DFT results

Compound; Symmetry; Case; Method; Remark; Result
manganese disulphide; #42; -; vdW-DF-cx; -; magnetic moment per atom 0.34 μB per atom
intermetallic Fe2Co2Ni5; #12; -; r²SCAN; -; "μ_Fe 3.05 Bohr magnetons; μ_Co 1.94 Bohr magnetons"
Cs3Y(PO4)2; #4; O-site N, site 2a at 0.48 0.8 0.21; r²SCAN with HSE06 band edges; -; "ZPL energy for electron capture by the 0 charge state 3.34 eV; Franck–Condon shift for electron capture at charge 0 1.34 eV; mean energy of the phonons coupled to electron capture by a center of charge 0 69 meV; lower-bound Huang-Rhys factor for capture of an electron by the defect with charge 0 19.5; emission maximum assuming radiative electron capture by a center of charge 0 2.00 eV"
osmium digermanide; #12; -; r²SCAN; -; "K/μ 1.51; longitudinal sound velocity 5.36 km/s; transverse speed of sound 3.18 km/s; mean acoustic wave velocity 3.52 km/s; TD 419 K; amorphous limit of the lattice thermal conductivity 1.0 W m⁻¹ K⁻¹"
a-Ta2O5–Nb2O5–BaO (73.4 mol% Ta2O5, 10.1 mol% Nb2O5, 16.5 mol% BaO); -; -; r²SCAN; a learned potential made the glass; static relative permittivity εr 21.357
CaCu5-type lanthanum pentanickel; -; double counting: fixed, bands: r2scan, kelvin: 600; r²SCAN+DMFT at 600 K with a fixed double counting; -; proportion of states on the magnetic ions at the poorer edge of the DMFT band gap, defined as 0 if the gap is absent or set by a broad band 0.00 %
intermetallic MgCoIn4; #51; -; r²SCAN; -; "plasma energy ħω_p 3.62 eV; root-mean-square Fermi velocity 5.46 ×10⁵ m/s; ρ0λ product 22.8 ×10⁻¹⁶ Ω m²; minimum plasma frequency 3.00 eV; ħω_p (max) 4.41 eV; resistivity–mean free path product along the best axis 15.4 ×10⁻¹⁶ Ω m²"
BaAgInSn2; I-4m2; -; r²SCAN; -; calculated band gap Eg 0.00 eV
potassium tetrafluoroferrate(III); #63; element: Fe; r²SCAN+U+V (U and V by linear response); -; r2SCAN+U+V max. site moment 4.02 Bohr magnetons
titanium chromium carbide Ti2Cr2C3; #12; (001) surface, 9.6 Å film; PBEsol; -; magnetic moment per atom 0.22 μB per atom
C13H19N5O3; #2; -; r²SCAN+rVV10; -; effective mass of electrons 9.40 mₑ
intermetallic CaYIr; #216; -; r²SCAN; -; "plasmonic quality factor −ε1/ε2 at 633 nm 0.71; solar energy absorption of an opaque layer 46 %; VLT (10 nm film) 48 %; ⟨ε2^inter⟩ (800–2500 nm) 34"
SnTi2CGe2; #119; on the lattice of SnSi2CGe2; LDA; -; DOS within ~0.2 eV of EF 0.462 states/eV per atom
Bi3InSe6; R3m; -; HSE06+SOC; -; "Seebeck coefficient at zero doping and T = 300 K -158 uV/K; Seebeck coefficient at zero doping and T = 600 K -133 uV/K; Seebeck coefficient at zero doping and T = 900 K -122 uV/K"
sodium metaantimonate; #227; -; r²SCAN; -; "frequency of the strongest IR mode 694 1/cm; infrared intensity IIR of the strongest IR-active phonon 1428 km/mol; sum of IR intensities 3194 km/mol; wavenumber of the highest-lying longitudinal polar phonon 798 1/cm"
rubidium copper uranium telluride RbCuUTe3; #63; -; r²SCAN+rVV10 shifted to the HSE06 gap; -; "long-wavelength index of refraction 2.66; high-frequency relative permittivity 7.05; refractive index n (λ = 589 nm) 3.41; Δn(λ → ∞) 0.396; birefringence at 589 nm 1.507; photon energy at which the direct absorption coefficient reaches 1 μm⁻¹ 2.02 eV"